DFT results

TaLaO2F4 (P63/m)
functional: r2SCAN+rVV10
unit cell volume (48 atoms): 685.4 Å³

Pt-Cu compound PtCu5 (P4/mmm)
functional: PET-MAD-S 1.6 (machine-learned potential)
unit cell volume (Z = 1): 73.30 Å³
volume per atom: 12.22 Å³

strontium silver gallium sulfide (SrAg2GaS4) (I-42m)
functional: PBEsol
cell volume V: 335.1 Å³
number of atoms in the cell: 16

potassium zinc tin arsenide (K2Zn3SnAs4) (Cm)
functional: r2SCAN+rVV10
cell volume V: 491.4 Å³
number of formula units Z: 2